Task: estimate the HSE result for tetragonal Cs2 Mg2 S1 Se2 (I4/mmm).
Answer: magnetic moment 0.00 μB per formula unit

Task: estimate the HSEsol result for LaIn3Al8Sb12 (P1).
Answer: magnetic moment 0.00 μB per formula unit